{"formula": "Ca2 Cr1 Nb1 O6", "sg": "P21/c, #14", "case": "(010) facet, 2 O termination above Ca", "xc": "r2SCAN+U", "local magnetic moment of the topmost Cr atoms [μB]": 2.21}
{"formula": "Cu1 S1 Se1 Y1", "sg": "P3m1, #156", "case": "n-type carriers", "xc": "r2SCAN+SOC", "max. power factor/τ (T = 300 K) [×10¹⁰ W/(m K² s)]": 37, "max. power factor/τ (T = 600 K) [×10¹⁰ W/(m K² s)]": 79, "max. power factor/τ (T = 900 K) [×10¹⁰ W/(m K² s)]": 110}
{"formula": "Hf1 O4 Si1", "sg": "I41/amd, #141", "case": "P–H defect pair (P(Si)–H(i))", "xc": "r²SCAN", "remark": "the host may rearrange around P_Si–H_i(-6); some electrons of P_Si–H_i(-6) may be the host's own; P_Si–H_i(-6) may not be converged", "metastable (5-/6-) transition level above the valence band [eV]": 5.29}
{"formula": "Ga3AsP2", "sg": "P63mc", "case": "bands: hse06, direction: fastest, kelvin: 300, field: 100, length: 50", "xc": "ensemble Monte Carlo (on r2SCAN's valleys corrected by HSE06)", "Monte Carlo electron mobility along the field [cm²/Vs]": 330}
{"formula": "Ni3 Ru1", "sg": "I4/mmm, #139", "xc": "HSE06", "compression modulus [GPa]": 253}
{"formula": "Pd1 Rb2 Se2", "sg": "Immm, #71", "xc": "r2SCAN+rVV10", "C44 [GPa]": 15.8, "C55 [GPa]": 5.0, "C66 [GPa]": 26.3}
{"formula": "Au1 Ga2 Zn1", "sg": "P21/m, #11", "xc": "r²SCAN", "C46 [GPa]": 7.5}
{"formula": "As1 Cl6 Mg1 Tl1", "sg": "P312, #149", "case": "cell parameters taken from MgTlSbCl6", "xc": "PBEsol", "lowest zone-centre optic mode frequency (negative when imaginary) [cm⁻¹]": 27.70}
{"formula": "sulvanite Cu3NbSe4", "sg": "P-43m, #215", "xc": "r²SCAN", "V/N [A^3/atom]": 22.7}
{"formula": "Cu1 Sb1 Te2", "sg": "Pnma, #62", "xc": "r2SCAN+rVV10", "mass per unit volume [g cm⁻³]": 6.40, "decomposition energy ΔEd (compound minus competing phases) [meV atom⁻¹]": 22, "atomization energy per atom [eV/atom]": 3.07}
{"formula": "Ag1 Au2 Mn1", "sg": "I-4m2, #119", "case": "Ni-on-Ag substitution (Ni(Ag)), sublattice concentration 1/9", "xc": "r²SCAN", "length of lattice vector a [Å]": 4.002, "cell parameter along the c axis [Å]": 8.332, "mean dopant-site bond length (CN = 12) [Å]": 2.806, "volume change per atom [%]": -1.264}
{"formula": "a-Al2SiO5", "case": "In-on-Al substitution (In(Al)), site-averaged", "xc": "HSE06", "remark": "this method failed its lab check; a learned potential made the glass; HSE06 spreads holes too much in silica", "effective correlation energy U_eff at q = -1 [eV]": -0.51}
{"formula": "Bi1 Fe1 I1 O6", "sg": "P-31c, #163", "xc": "r²SCAN", "formation energy relative to the convex hull [meV atom⁻¹]": 104, "atomization energy per atom [eV/atom]": 3.70, "mass per unit volume [g cm⁻³]": 6.76, "SOC-corrected formation energy [eV/atom]": -0.828}
{"formula": "Bi4 O11 V2", "sg": "P1, #1", "xc": "r²SCAN", "shortest V–O bond length [Å]": 1.62, "shortest Bi–O bond length [Å]": 2.16}
{"formula": "Cr(111) on top of Ag2BaSnSe4(010)", "xc": "r2SCAN+rVV10 with HSE06 band edges", "remark": "this method failed a lab check: a barrier's change between two metals on one substrate", "n-type barrier height [eV]": 0.13, "p-type barrier height [eV]": 0.74}
{"formula": "Bi1 Ga3 O6", "sg": "Pbca, #61", "xc": "r2SCAN+rVV10", "mass per unit volume [g cm⁻³]": 7.19, "decomposition energy ΔEd (compound minus competing phases) [meV atom⁻¹]": 54, "atomization energy per atom [eV/atom]": 4.78}